Simulation summary

At the r²SCAN level, SrIr₂Al₁₀ in Cmcm, #63 shows an E above hull of 0.0 meV atom⁻¹, an E_coh per atom of 4.56 eV/atom, a Fermi-level density of states of 0.14 per eV per atom, an unenhanced Sommerfeld coefficient γ of 4.4 mJ/(mol K²), a D_calc of 5.73 g/cc and a ΔH_f (incl. SOC) of -0.551 eV/atom.

According to r2SCAN+rVV10, BaMnSe2 in P21/c has a vibrational contribution to the entropy at 50 K of 26.0 J/(mol K), a vibrational contribution to the entropy at 100 K of 68.0 J/(mol K), a vibrational contribution to the entropy at 200 K of 127.2 J/(mol K), a vibrational contribution to the entropy at 298 K of 164.8 J/(mol K), a vibrational contribution to the entropy at 600 K of 233.2 J/(mol K) and a vibrational contribution to the entropy at 1000 K of 284.0 J/(mol K).

According to r2SCAN+rVV10, lutetium oxybromide (LuOBr) in P4/nmm, #129 has a vibrational contribution to the entropy at 50 K of 12.9 J/(mol K), a vibrational contribution to the entropy at 100 K of 35.7 J/(mol K), a vibrational contribution to the entropy at 200 K of 69.9 J/(mol K), a vibrational contribution to the entropy at 298 K of 94.2 J/(mol K), a vibrational contribution to the entropy at 600 K of 142.2 J/(mol K) and a vibrational contribution to the entropy at 1000 K of 179.4 J/(mol K).

According to r²SCAN, NiPt₁₂In₃ in P4/mmm, #123 has an E above hull of 17 meV atom⁻¹, an E_coh per atom of 5.33 eV/atom, a Fermi-level density of states of 0.83 per eV per atom, an unenhanced Sommerfeld coefficient γ of 31.2 mJ/(mol K²), a D_calc of 18.09 g/cc and a ΔH_f (incl. SOC) of -0.304 eV/atom.